Simulation summary

formula	symmetry	case	method	emission FWHM at 300 K for hole capture in charge state +1 [eV]
10H-silicon carbide	#156	C-site vacancy, 1a site at (0, 0, 0.48)	r2SCAN with HSE06 band edges	0.50